Calculated properties

At the r2SCAN level, Gd2C3 (I-43d) (remark: metallic, and in good metals electrons carry most of the heat) shows a Pugh's ratio B/G of 1.64, a longitudinal speed of sound of 5.14 km/s, a shear wave velocity of 2.98 km/s, an average speed of sound of 3.30 km/s, a Debye temperature θD of 403 K and a κph,min of 1.0 W m-1 K-1.
At the r²SCAN+rVV10 level, hexagonal ordered WTe1.5Se0.5 (P-6m2) shows a Pugh's ratio B/G of 1.27, a longitudinal speed of sound of 3.07 km/s, a shear wave velocity of 1.90 km/s, an average speed of sound of 2.09 km/s, a Debye temperature θD of 215 K and a κph,min of 0.46 W m-1 K-1.
According to r²SCAN+U, Tl2CuMnCl6 (I4/m) has a Pugh's ratio B/G of 2.36, a longitudinal speed of sound of 3.10 km/s, a shear wave velocity of 1.61 km/s, an average speed of sound of 1.80 km/s, a Debye temperature θD of 185 K and a κph,min of 0.42 W m-1 K-1.
At the r2SCAN level, tetragonal Ba3MgIn2 (P4/mmm) (remark: metallic, and in good metals electrons carry most of the heat) shows a Pugh's ratio B/G of 1.66, a longitudinal speed of sound of 2.89 km/s, a shear wave velocity of 1.67 km/s, an average speed of sound of 1.86 km/s, a Debye temperature θD of 162 K and a κph,min of 0.30 W m-1 K-1.
At the r²SCAN+rVV10 level, monoclinic Sc4BiSb2Te (P2/m) (remark: metallic, and in good metals electrons carry most of the heat) shows a Pugh's ratio B/G of 1.66, a longitudinal speed of sound of 4.53 km/s, a shear wave velocity of 2.62 km/s, an average speed of sound of 2.91 km/s, a Debye temperature θD of 294 K and a κph,min of 0.63 W m-1 K-1.
At the r2SCAN level, Sc2CoNi (P4/mmm) (remark: metallic, and in good metals electrons carry most of the heat) shows a Pugh's ratio B/G of 1.73, a longitudinal speed of sound of 5.86 km/s, a shear wave velocity of 3.35 km/s, an average speed of sound of 3.73 km/s, a Debye temperature θD of 443 K and a κph,min of 1.1 W m-1 K-1.
At the r2SCAN level, Zr3Zn4Ga2 (C2/m) (remark: metallic, and in good metals electrons carry most of the heat) shows a Pugh's ratio B/G of 1.40, a longitudinal speed of sound of 5.66 km/s, a shear wave velocity of 3.42 km/s, an average speed of sound of 3.78 km/s, a Debye temperature θD of 437 K and a κph,min of 1.0 W m-1 K-1.
According to r2SCAN, orthorhombic K2CuF4 (Cmce) has a Pugh's ratio B/G of 2.14, a longitudinal speed of sound of 4.57 km/s, a shear wave velocity of 2.45 km/s, an average speed of sound of 2.74 km/s, a Debye temperature θD of 327 K and a κph,min of 0.85 W m-1 K-1. When K2CuF4 (tetragonal) is measured, the longitudinal speed of sound is 4.42 km/s (298 K, Hill average of measured single-crystal constants, Brillouin scattering), the transverse speed of sound is 2.475 km/s (298 K, Hill average of measured single-crystal constants, Brillouin scattering) and the Debye temperature is 328.3 K (298 K, from elastic constants, Hill average of measured single-crystal constants, Brillouin scattering).